K2SiP2 (space group Ibam) / r2SCAN+rVV10 / electron effective mass along c: 0.49 m_0 / effective mass of electrons along the crystallographic a axis: 0.78 m_0 / electron effective mass along b: 1.6 m_0